Computed values

We ran HSEsol on stannite Cu2ZnGeTe4 and found that its volume of the unit cell (16 atoms) is 424.0 Å³ and its volume per atom is 26.50 Å³.

When KLi2AuO2 (space group P1) is calculated with PBE, the volume of the unit cell is 192.0 Å³ and the number of formula units Z is 2.

We ran r2SCAN+U on CsFeTiO4 (space group Pna21) and found that its volume of the unit cell is 536.8 Å³ and its number of atoms in the cell is 28.

When aluminum arsenide (AlAs) is calculated with GFN1-xTB (tight binding), the volume of the unit cell (8 atoms) is 173.4 Å³.

We ran LDA on ordered Cd0.5Zn0.5Se (space group P3m1) and found that its volume of the unit cell (12 atoms) is 293.3 Å³ and its volume per atom is 24.44 Å³.

We ran r2SCAN+rVV10 on Ca9Zr5Sn4N18 (space group C2/m) and found that its volume of the unit cell (Z = 2) is 945.4 Å³.

When NaV3Se6 (space group Cm) is calculated with r²SCAN, the volume of the unit cell (20 atoms) is 475.2 Å³.

When Heusler ZrCu2Al (space group Fm-3m) is calculated with MACE-MPA-0 (machine-learned potential), the volume of the unit cell (Z = 4) is 243.4 Å³.

When Rb2FeBr4 (space group P-1) is calculated with r2SCAN+U+rVV10, the volume of the unit cell is 484.4 Å³, the number of atoms in the cell is 14 and the volume per atom is 34.60 Å³.

We ran r²SCAN on SmTbO2Te (space group I4mm) and found that its volume of the unit cell (Z = 2) is 198.8 Å³ and its volume per atom is 19.88 Å³.

We ran BLYP on rock-salt uranium monoxide and found that its volume of the unit cell (Z = 4) is 122.1 Å³.

When magnesium zirconate (MgZrO3) (space group R-3) is calculated with r²SCAN, the volume of the unit cell (hexagonal axes) is 348.3 Å³ and the number of atoms in the cell is 30.

When PdAuSb2 (space group P-3m1) is calculated with r²SCAN, the volume of the unit cell (4 atoms) is 88.92 Å³ and the volume per atom is 22.23 Å³.

When Ta2MoN3 (space group R32) is calculated with r²SCAN, the volume of the unit cell (hexagonal axes, 18 atoms) is 189.8 Å³ and the volume per atom is 10.55 Å³.

When copper antimony ditelluride (CuSbTe2) (space group Pnma) is calculated with r2SCAN+rVV10, the volume of the unit cell (16 atoms) is 459.0 Å³.

We ran r2SCANh on CdAlSbTe (space group R3m) and found that its volume of the unit cell (hexagonal axes) is 381.5 Å³ and its number of atoms in the cell is 12.

We ran r2SCAN+rVV10 on RbGe2Cl5 (space group Cmcm) and found that its volume of the unit cell (Z = 4) is 877.4 Å³.

When Zn (space group Fm-3m) is calculated with PET-OMat-S (machine-learned potential), the volume of the unit cell (4 atoms) is 60.73 Å³.

We ran PBEsol on HfAu2 (space group I4/mmm) and found that its volume of the unit cell (Z = 2) is 107.1 Å³ and its volume per atom is 17.86 Å³.

We ran AM05 on La4CoBi2 (space group Cmmm) and found that its volume of the unit cell (14 atoms) is 412.8 Å³.

We ran rev-vdW-DF2 on TaNbSn3S7Se3 (space group Cm) and found that its volume of the unit cell (30 atoms) is 707.9 Å³ and its volume per atom is 23.60 Å³.

When polar orthorhombic zirconia is calculated with PBEsol, the volume of the unit cell (12 atoms) is 134.6 Å³.

When Zr3Ni4Zn2 (space group C2/m) is calculated with r2SCAN+rVV10, the volume of the unit cell is 270.2 Å³ and the number of atoms in the cell is 18.

When CrVO3 (space group R3c) is calculated with r2SCAN+U, the volume of the unit cell (hexagonal axes, 30 atoms) is 297.6 Å³ and the volume per atom is 9.920 Å³.

When EuNi5AsP2 (space group Cmcm) is calculated with PBE+U, the volume of the unit cell is 505.4 Å³ and the number of atoms in the cell is 36.

When BaCaTiSnO6 (space group I-4) is calculated with PBE, the volume of the unit cell is 262.2 Å³ and the number of atoms in the cell is 20.

We ran HSE06 on alpha-titanium silicon carbide and found that its volume of the unit cell is 141.7 Å³ and its number of atoms in the cell is 12.

We ran r²SCAN on CaAu6Bi2 (space group P3m1) and found that its volume of the unit cell is 385.4 Å³ and its number of atoms in the cell is 18.

When LiCuGa2Se4 (space group I-42m) is calculated with r²SCAN, the volume of the unit cell (Z = 2) is 356.7 Å³ and the volume per atom is 22.29 Å³.

We ran PBE on bismuth (Bi) (space group I41/amd) and found that its volume of the unit cell (4 atoms) is 136.0 Å³.

When TaNb2Cr2Mo (space group Cmmm) is calculated with TM, the volume of the unit cell is 183.5 Å³ and the number of atoms in the cell is 12.

We ran rev-vdW-DF2 on germanium phosphide (GeP) (space group P-6m2) and found that its volume of the unit cell (Z = 1) is 35.47 Å³ and its volume per atom is 17.74 Å³.